DFT results

| compound | symmetry | system | method | remark | result | measured |
|---|---|---|---|---|---|---|
| palladium contact on gallium nitride (10-10) | - | - | r2SCAN with HSE06 band edges | this method failed its lab check | E_c − E_F at the interface 1.60 eV; E_F − E_v at the interface 1.55 eV | Pd on GaN: Schottky barrier for electrons 0.9 eV (film, Si-doped, MBE, ex situ contact, ideality factor 1.9), Schottky barrier for holes 1.5 eV (p-type, chemically cleaned, air-exposed, SXPS) |
| LiMoF₆ | C2/m | - | r2SCAN+U | - | hull distance 0.0 meV atom⁻¹; ρ 3.32 g cm⁻³ | - |
| orthorhombic VO(SO₄)·5H₂O | - | - | r2SCAN+U+rVV10 | - | E_f -1.36 eV atom⁻¹ | - |
| Zr₂Ge₃SiN₈ | R3m | - | HSE06 | - | calculated max. energy gap near E_F 2.987 eV; calculated HOMO-LUMO gap 2.987 eV | - |
| Na6NiCl8 | Fm-3m | - | r2SCAN+U | - | mean Bader charge on sodium atoms 0.88 e; mean Bader charge on nickel atoms 1.19 e; mean Bader charge on chlorine atoms -0.81 e | - |
| Rb₂LiVCl₆ | C2/m | - | r2SCAN+U | - | electron effective mass for density of states calculations 5.5 mₑ; effective density of states in the conduction band at 300 K 3.2e+20 per cm³; E(next same-spin CB) − E(lowest CB) 0.14 eV; separation between E_c↑ and E_c↓ 1.20 eV; m_h 9.2 mₑ; valence-band density-of-states effective mass 4.1 mₑ | - |
| SiGeO₄ | P1 | - | rigid-ion Morse (force field) | doubtful | cell volume per atom 13.4 A^3/atom | - |
| Pd₃PtSe₄ | P4₂/m | - | r2SCAN | - | ε″ (interband, 3 eV) 9.9; ε″ (interband, 5 eV) 7.5 | - |
| SrMgAg₂Ge | Imm2 | - | r2SCAN | - | B_0 54 GPa | - |
| MoRu₂ | P6₃/mmc | - | r2SCAN | - | mean Bader charge on molybdenum atoms 0.68 e; mean Bader charge on ruthenium atoms -0.34 e | - |
| CoPdO₂ delafossite | - | - | revPBE+D3 | - | rigidity modulus μ of the isotropic aggregate 87.1 GPa; isotropic Young's modulus 230 GPa; Poisson coefficient ν in the isotropic approximation 0.320; C11 320 GPa; C12 122 GPa; C13 136 GPa | - |
| amorphous Fe–Co–Y (53 at.% Fe, 33 at.% Co and 14 at.% Y) | - | - | r2SCAN | a learned potential made the glass; this method failed its lab check | κ_lat at T = 300 K 0.72 W/m-K | - |
| Ru₂As₃P | Pm | - | GLLB-SC | doubtful | directionally averaged hole effective mass (harmonic mean) 0.238 mₑ | - |
| SrRuTeO₆ | P312 | - | r2SCAN and HSE06 | signs depend on the cell's orientation | piezoelectric matrix element d14 (strain-charge form) -1.3 pC/N; piezoelectric matrix element d22 (strain-charge form) -1.3 pC/N | - |
| amorphous Ge–Sb–S (8 at.% Ge, 57 at.% Sb and 35 at.% S) | - | - | r2SCAN with HSE06's shift | a learned potential made the glass | n at 1550 nm 4.419 | - |
| Sb₂Si₃O₉ | P6₃/m | - | HSE06+D3 | - | calculated electronic band gap 5.53 eV | - |
| AlInP₂ (112) (P-4m2) [zincblende (110)]/CdZnTe₂ (100) (P-4m2) [zincblende (110)] interface | - | - | r2SCAN+rVV10 with HSE06 band edges | - | valence band offset (film relative to the substrate) -0.26 eV; conduction band offset (film relative to the substrate) 0.40 eV | - |
| CsYSe4 | P4/nbm | - | HSE06 | - | calculated smallest valence-to-conduction band separation at the same k-point 1.95 eV; calculated SOC-corrected band gap 1.25 eV | - |
| Re3Ru on amorphous Al2O3 | - | - | r2SCAN with HSE06 band edges | a learned potential made the glass; doubtful | E_F − E_v at the interface 4.101 eV | - |
| Ta₄Nb₇ | P-1 | - | PET-MAD-S 1.6 (machine-learned potential) | without LO-TO splitting | highest Γ-point phonon frequency 170 cm⁻¹ | - |
| Cs₃Ru₂Cl₉ | P6₃/mmc | - | HSE06 | - | calculated smallest valence-to-conduction band separation at the same k-point 1.88 eV; calculated SOC-corrected band gap 1.82 eV | - |
| Y2Co5Zn5 | Pmmm | - | r2SCAN + SOC | - | spin contribution to the magnetization 0.43 T | - |
| TiGeO₄ | I-4m2 | -1% (001) biaxial strain | HSE06 | - | calculated electronic band gap 4.18 eV | - |
| F | P6₃/m | under 2 GPa pressure | LDA | without LO-TO splitting | highest Γ-point phonon frequency 973 cm⁻¹ | - |
| Ag2Au7Al2 | Imm2 | - | r2SCAN | - | unscreened Drude plasma energy 6.25 eV; lowest bare plasma energy over all polarisations 5.67 eV; plasmonic figure of merit −ε′/ε″ at 633 nm 1.5; solar-weighted absorptance of an optically thick sample 22 %; visible transmittance T_vis at a film thickness of 10 nm 32 %; width of the photon-energy range with hyperbolic dispersion 0.00 eV | - |
| Ca₃GeO (121) (Imma)/Y₆WO₁₂ (01-12) (R-3) interface | - | - | r2SCAN+rVV10 | - | work per unit area to separate the interface into two free surfaces 1.64 J/m^2; d_min (film–substrate) 2.27 Å; interface dipole Δ 1.53 eV | - |
| CaPtBi | F-43m | - | r2SCAN+rVV10 | - | unscreened Drude plasma energy 4.55 eV; lowest-energy plasmon 1.12 eV; above-plasmon transparency window width 0.00 eV; solar-weighted absorptance of an optically thick sample 53 %; visible transmittance T_vis at a film thickness of 10 nm 51 %; average imaginary part of the interband relative permittivity (800–2500 nm) 7.8 | - |
| UVP | Pnma | - | r2SCAN | - | electric field gradient (EFG) V_zz at vanadium nuclei 2.31 ×10²¹ V/m²; η of the EFG at V 0.68; magnitude of the V quadrupole coupling constant 2.91 MHz; highest NQR transition frequency for V 0.592 MHz; electric field gradient (EFG) V_zz at phosphorus nuclei 0.91 ×10²¹ V/m²; η of the EFG at P 0.38 | - |
| beta-AgBiSe₂ | - | - | r2SCAN | - | Fröhlich polaron constant α of conduction electrons 0.520; E_b (electron polaron) 8.9 meV; electron polaron mass 0.20 mₑ; Fröhlich polaron coupling constant for holes 0.649; binding energy of the hole polaron 11 meV; hole-polaron mass m_pol 0.29 mₑ | - |
| SrSn2Te3 | Pmc21 | (110) surface, 12.1 Å film | r2SCAN | - | calculated electronic band gap 1.30 eV | - |
| Mo₂Rh₃Pt₃ | Pm | - | r2SCAN | - | single-crystal elastic constant C44 83.1 GPa; single-crystal elastic constant C55 121 GPa; single-crystal elastic constant C66 75.2 GPa; single-crystal elastic constant C15 0.6 GPa; single-crystal elastic constant C25 -0.7 GPa; single-crystal elastic constant C35 2.0 GPa | - |
| BiAlSeCl₄ | I-4 | - | HSE06 | - | calculated smallest valence-to-conduction band separation at the same k-point 3.43 eV | - |